| Formula | Space group | Functional | Remark | Result |
|---|---|---|---|---|
| Li2AgOsCl8 | P-1, #2 | r²SCAN+rVV10 shifted to the HSE06 gap | - | calculated onset above band gap 0.06 eV; onset of direct absorption at 10 per μm 0.88 eV; direct absorption at 589 nm 10 per μm; efficiency of an ideal solar cell 0.5 μm thick by direct absorption 22.7 % |
| TlCr3V2S8 | Cm, #8 | r²SCAN shifted to the HSE06 gap | - | calculated onset above band gap 0.13 eV; onset of direct absorption at 10 per μm 2.09 eV; direct absorption at 589 nm 11 per μm; efficiency of an ideal solar cell 0.5 μm thick by direct absorption 24.6 % |
| Ca3Tb2PuN6 | C2/m, #12 | r²SCAN shifted to the HSE06 gap | 4f levels left out | calculated onset above band gap 0.36 eV; onset of direct absorption at 10 per μm 2.04 eV; direct absorption at 589 nm 15 per μm; efficiency of an ideal solar cell 0.5 μm thick by direct absorption 21.0 % |
| Ca2BiZnO5 | Cmc21, #36 | r²SCAN shifted to the HSE06 gap | - | calculated onset above band gap 0.35 eV; onset of direct absorption at 10 per μm 1.28 eV; direct absorption at 589 nm 0.25 per μm; efficiency of an ideal solar cell 0.5 μm thick by direct absorption 16.8 % |
| TiSnO3 | I4/m, #87 | r²SCAN+rVV10 shifted to the HSE06 gap | - | calculated onset above band gap 0.80 eV; onset of direct absorption at 10 per μm 3.49 eV; direct absorption at 589 nm 0.00 per μm; efficiency of an ideal solar cell 0.5 μm thick by direct absorption 12.1 % |
| CsCeCu2Cl8 | C2/m, #12 | r²SCAN+U shifted to the HSE06 gap | - | calculated onset above band gap 0.00 eV; onset of direct absorption at 10 per μm 2.19 eV; direct absorption at 589 nm 0.00 per μm; efficiency of an ideal solar cell 0.5 μm thick by direct absorption 10.8 % |
| RbPt2Te3 | R-3m, #166 | r²SCAN+rVV10 shifted to the HSE06 gap | - | calculated onset above band gap 0.03 eV; onset of direct absorption at 10 per μm 1.66 eV; direct absorption at 589 nm 31 per μm; efficiency of an ideal solar cell 0.5 μm thick by direct absorption 29.8 % |
| Nb3SIBr6 | P3m1, #156 | r²SCAN+rVV10 shifted to the HSE06 gap | - | calculated onset above band gap 0.00 eV; onset of direct absorption at 10 per μm 1.85 eV; direct absorption at 589 nm 9.0 per μm; efficiency of an ideal solar cell 0.5 μm thick by direct absorption 30.5 % |
| CsNa2Cu3As2 | R-3m, #166 | r²SCAN shifted to the HSE06 gap | - | calculated onset above band gap 0.01 eV; onset of direct absorption at 10 per μm 2.04 eV; efficiency of an ideal solar cell 0.5 μm thick by direct absorption 32.6 % |
| RbTl2InBr4 | P2/m, #10 | r²SCAN+rVV10 shifted to the HSE06 gap | - | calculated onset above band gap 0.07 eV; onset of direct absorption at 10 per μm 3.40 eV; direct absorption at 589 nm 0.00 per μm; efficiency of an ideal solar cell 0.5 μm thick by direct absorption 10.2 % |
| Na4BiIn3O8 | R-3m | r²SCAN shifted to the HSE06 gap | - | calculated onset above band gap 1.13 eV; onset of direct absorption at 10 per μm 3.61 eV; direct absorption at 589 nm 0.00 per μm; efficiency of an ideal solar cell 0.5 μm thick by direct absorption 0.6 % |
| CsMn2F6 | Imma, #74 | r²SCAN+U shifted to the HSE06 gap | - | calculated onset above band gap 0.02 eV; onset of direct absorption at 10 per μm 1.42 eV; direct absorption at 589 nm 20 per μm; efficiency of an ideal solar cell 0.5 μm thick by direct absorption 30.9 % |
| AgZn2AlTe4 | I-42m, #121 | r²SCAN+rVV10 shifted to the HSE06 gap | - | calculated onset above band gap 0.09 eV; onset of direct absorption at 10 per μm 3.06 eV; direct absorption at 589 nm 0.28 per μm; efficiency of an ideal solar cell 0.5 μm thick by direct absorption 18.2 % |
| TlCrP2Se7 | C2, #5 | r²SCAN+rVV10 shifted to the HSE06 gap | - | calculated onset above band gap 0.09 eV; onset of direct absorption at 10 per μm 2.50 eV; direct absorption at 589 nm 0.00 per μm; efficiency of an ideal solar cell 0.5 μm thick by direct absorption 17.0 % |
| CoV(PO4)2 | P21/m, #11 | r²SCAN+U shifted to the HSE06 gap | - | calculated onset above band gap 0.38 eV; onset of direct absorption at 10 per μm 3.28 eV; direct absorption at 589 nm 0.00 per μm; efficiency of an ideal solar cell 0.5 μm thick by direct absorption 10.7 % |
| h-holmium manganite | - | r²SCAN+U shifted to the HSE06 gap | 4f levels left out | calculated onset above band gap 0.01 eV; onset of direct absorption at 10 per μm 4.00 eV; direct absorption at 589 nm 0.00 per μm; efficiency of an ideal solar cell 0.5 μm thick by direct absorption 10.0 % |